At the r2SCAN+rVV10 level, K$_{4}$Na$_{4}$Tl$_{3}$InAl$_{4}$F$_{24}$ [No. 111] shows a total magnetic moment of 0.00 μB/formula unit.
At the r2SCAN level, La$_{3}$CrO [No. 221] (remark: another spin order may be lower) shows a total magnetic moment of 3.65 μB per formula unit.
At the r2SCAN level, TlGa(BO$_{3}$)$_{2}$ [No. 148] shows a magnetic moment of 0.00 μB/formula unit.
According to r2SCAN, Co2IrAs3S3 [P21] has a total magnetic moment of 0.00 μB/formula unit.